BaZnO2 (space group Cmcm) by N12-SX → calculated band gap 3.95 eV
O$_{12}$S$_3$Sn$_2$ (space group P$\bar{1}$, no. 2) by r²SCAN → calculated band gap 3.78 eV